Computed values

DFT-r2SCAN predicts that CuInAu2Sn2 in R3m, rhombohedral has a cell volume V (hexagonal axes, 18 atoms) of 399.3 Å³.
DFT-r2SCAN gives MgTiB4 in P6/mmm, hexagonal a cell volume V of 54.30 Å³ and a number of atoms in the cell of 6.
DFT-PBEsol predicts that Zn2PN3 in Cmce has a cell volume V of 481.7 Å³ and a number of atoms in the cell of 48.
DFT-PBEsol gives CoVAs2 in Pmn21, orthorhombic a cell volume V (8 atoms) of 113.0 Å³.
DFT-r2SCAN gives Pd2CuAl3 in P4/mmm, tetragonal a cell volume V of 82.72 Å³ and a number of formula units Z of 1.
DFT (LDA) predicts that Sr2FeCoO6 in Fm-3m, cubic has a cell volume V of 417.5 Å³, a number of formula units Z of 4 and a volume per atom of 10.44 Å³.
DFT-HSE06 predicts that LiCu2InTiSe4 in P-42m, tetragonal has a cell volume V (Z = 1) of 234.1 Å³ and a volume per atom of 26.01 Å³.
r2SCAN+rVV10 gives BaPbBr2F2 in P4mm, tetragonal a cell volume V of 140.0 Å³, a number of formula units Z of 1 and a volume per atom of 23.34 Å³.